DFT results

Crystal & Symmetry & Case & Theory & Remark & Result \\
\hline
C6H4N2O6 & P2_1/c & - & r²SCAN+rVV10 & - & conduction-band density-of-states effective mass 13 mₑ; effective density of states for electrons at T = 300 K 1.1e+21 cm^-3; splitting between the lowest and second-lowest conduction bands 0.00 eV; hole effective mass 3.0 mₑ; hole DOS effective mass 4.9 mₑ; effective valence band density of states (300 K) 2.8e+20 cm^-3 \\
Sr2IrZn3Sn4 & P-4m2 & 119Sn Mössbauer spectrum & r²SCAN & - & mean IS (vs. CaSnO3 or SnO2) 1.97 mm/s \\
Sr2ScRhO5 & Cmc2_1 & - & r²SCAN & - & mean atoms-in-molecules (AIM) charge on Sr 1.58 e; mean atoms-in-molecules (AIM) charge on Sc 2.00 e; mean atoms-in-molecules (AIM) charge on Rh 1.20 e; mean atoms-in-molecules (AIM) charge on O -1.27 e \\
Y6Sb2Te3S & C2/m & - & r²SCAN+rVV10 & - & interband imaginary permittivity ε″ at 3 eV 7.1; interband imaginary permittivity ε″ at 5 eV 9.2 \\
C11H8BrNO3 & P-1 & - & r²SCAN+rVV10 & - & elastic modulus c24 -8.4 GPa; elastic modulus c25 -2.7 GPa; elastic modulus c26 5.4 GPa; elastic modulus c34 1.7 GPa; elastic modulus c35 -3.5 GPa; elastic modulus c36 -0.1 GPa \\
smithsonite (zinc carbonate) & R-3c & (10-14)-oriented surface & band alignment in G0W0 (on r²SCAN's bands) & - & surface IP (G0W0) 9.08 eV; surface EA (G0W0) 2.10 eV \\
Co2FeCl6 & Ibam & - & r²SCAN+U+rVV10 & - & mean atoms-in-molecules (AIM) charge on Co 1.22 e; mean atoms-in-molecules (AIM) charge on Fe 1.33 e; mean atoms-in-molecules (AIM) charge on Cl -0.63 e \\
MgZrN2 & R-3m & magnesium monovacancy, in the growth limit that most favours this defect & r²SCAN with HSE06 band edges & further charges may be stable & defect formation energy at mid-gap 3.80 eV \\
MgPt3Ga3 & R-3 & - & Meep, on r²SCAN & - & extinction ratio of the wire grid at 248 nm 24.8 dB; transmittance of the wire-grid polariser at a wavelength of 248 nm 45 % \\
Hf5Ru6Sn & Immm & 99Ru Mössbauer spectrum & r²SCAN & - & mean isomer shift δ with respect to metallic ruthenium -0.24 mm/s \\
YbCdPb & P-62m & - & r²SCAN & - & density of states at the Fermi level with spin-orbit coupling 0.73 per eV per atom \\
ordered Mg0.625Zn0.375S & Pm & - & r²SCAN & - & formation energy -1.4 eV atom⁻¹ \\
Ru5Pt4 & I4/mmm & uniaxial [110] strain of +3% & LDA & - & N(E) within ~0.2 eV of EF 0.912 states/eV per atom \\
Mg4InSn3 & Pmmm & 119Sn Mössbauer spectrum & r²SCAN & - & mean IS (vs. CaSnO3 or SnO2) 2.42 mm/s \\
Sb2Se3(100) [Pnma]/Na2S5(110) [Pnma] & - & - & r²SCAN+rVV10 with HSE06 band edges & - & hole barrier from the film into the substrate -0.03 eV; electron barrier from the substrate into the film -1.47 eV \\
Ca4MgNi3Si8O24 & C2 & - & r²SCAN+U & - & electron effective mass along b 31 mₑ \\